r2SCAN meta-GGA run on LiClO4·H2O in C2/c finished: phonon cutoff frequency = 3707 1/cm, highest LO phonon frequency at Γ = 3707 1/cm, average phonon wavenumber = 746 1/cm, Debye temp. (from avg. phonon frequency) = 1431 K, widest gap in the phonon density of states = 1989 1/cm, zero-point vibrational energy = 138.8 meV atom⁻¹
r2SCAN meta-GGA run on Lu2S3O12 in #167 finished: phonon cutoff frequency = 1279 1/cm, highest LO phonon frequency at Γ = 1279 1/cm, average phonon wavenumber = 495 1/cm, Debye temp. (from avg. phonon frequency) = 950 K, widest gap in the phonon density of states = 417 1/cm, zero-point vibrational energy = 92.1 meV atom⁻¹